Computed values

Q: What does DFT (r2SCAN) give for Ca3Cr3N5 [P-1] (at 600 K)?
A: The median free path (heat carriers) is 13 nm, the median speed (heat carriers) is 3.5 km/s and the median lifetime (heat carriers) is 3.1 ps.

Task: estimate the DFT (r2SCAN) result for monoclinic GaAl2N3 [Cc, monoclinic] (calculated at 600 K).
Answer: median free path (heat carriers) 140 nm, median speed (heat carriers) 5.4 km/s and median lifetime (heat carriers) 24 ps

Task: estimate the r²SCAN+rVV10 result for orthorhombic Al2Te2Se [Imm2, orthorhombic] (calculated at 300 K).
Answer: median free path (heat carriers) 53 nm, median speed (heat carriers) 1.8 km/s and median lifetime (heat carriers) 28 ps

Task: estimate the r²SCAN+U result for tetragonal FeIn(AsO4)2 [I-4m2, tetragonal] (calculated at 600 K).
Answer: median free path (heat carriers) 4.2 nm, median speed (heat carriers) 2.7 km/s and median lifetime (heat carriers) 1.1 ps

Task: estimate the DFT (r2SCAN) result for cubic PtGeTe [P2_13, cubic] (calculated at 300 K).
Answer: median free path (heat carriers) 100 nm, median speed (heat carriers) 2.4 km/s and median lifetime (heat carriers) 42 ps

Task: estimate the DFT (r2SCAN) result for orthorhombic Li2CdGeO4 [Pmn2_1, orthorhombic] (calculated at 300 K).
Answer: median free path (heat carriers) 62 nm, median speed (heat carriers) 2.5 km/s and median lifetime (heat carriers) 23 ps